According to GGA-PBE, Bi2Zn4S [P4/mmm] has a unit-cell volume of 178.3 Å³ and a number of formula units Z of 1.